Simulation summary

When Gd3Al5O12 (Ia-3d) is calculated with HSE06, on the structure from r²SCAN, the high-frequency dielectric constant (HSE06) is 3.39.